Simulation summary

PBE0+SOC run on AgAu3Ga4O8 [R-3m] finished: unit-cell volume (hexagonal axes) = 577.4 Å³, number of atoms in the cell = 48
r2SCAN+rVV10 run on AsSe2 [P-1, No. 2] finished: unit-cell volume = 628.8 Å³, number of formula units Z = 8
r²SCAN run on Li2MnPt2 [I4/mmm, No. 139] finished: unit-cell volume = 138.8 Å³, number of atoms in the cell = 10
GFN1-xTB (tight binding) run on PtMoS4 [P-3m1, No. 164] (remark: doubtful: it relaxed to a cell whose proportions differ from the given one's by over 8%) finished: unit-cell volume (Z = 1) = 104.6 Å³
MACE-MPA-0 (machine-learned potential) run on Ba2SrHf3O9 [Cmmm, No. 65] finished: unit-cell volume = 439.2 Å³, number of atoms in the cell = 30
r2SCAN+rVV10 run on RbKPt [Pnma] finished: unit-cell volume (Z = 4) = 392.3 Å³
r²SCAN run on cobalt distannide (CoSn2) [I4/mcm, No. 140] finished: unit-cell volume (12 atoms) = 216.2 Å³
PBE+D3(BJ) run on SnMoS3Se [P3m1, No. 156] finished: unit-cell volume (6 atoms) = 120.2 Å³
r2SCAN+D3(BJ)-ATM run on C6Br6 [P2_1/c, No. 14] finished: unit-cell volume = 526.9 Å³, number of atoms in the cell = 24, volume per atom = 21.95 Å³
HSE06 run on calcium gallate (CaGa2O4) [R-3m, No. 166] finished: unit-cell volume (hexagonal axes) = 257.0 Å³, number of formula units Z = 3
PBE run on CoAl [C2/m] finished: unit-cell volume (Z = 6) = 145.8 Å³
r²SCAN run on Hg5SSe4 [R3m] finished: unit-cell volume (hexagonal axes) = 865.1 Å³, number of atoms in the cell = 30
PBEsol run on ordered InP0.5Sb0.5 [R-3m, No. 166] finished: unit-cell volume (hexagonal axes, 12 atoms) = 283.6 Å³
WC run on Cs6O2ClBr [Cmmm, No. 65] finished: unit-cell volume = 700.9 Å³, number of formula units Z = 2
r2SCAN+SOC run on BaMgAu [P4/nmm, No. 129] finished: unit-cell volume (6 atoms) = 178.9 Å³
r2SCAN+D3(BJ) run on HfSn3S3Se5 [P3m1, No. 156] finished: unit-cell volume (Z = 1) = 298.1 Å³